First-principles data

Sr$_3$Pd$_2$Au$_3$ (space group Cmcm), wavelength: 633, thickness: 10 | PBEsol | mean absorption of a small sphere in water from 400 to 700 nm: 24.1 μm² per μm³ | mean absorption of a small sphere in water from 700 to 1350 nm: 8.3 μm² per μm³ | mean ε2 of the transitions between bands from 800 to 2500 nm: 27.5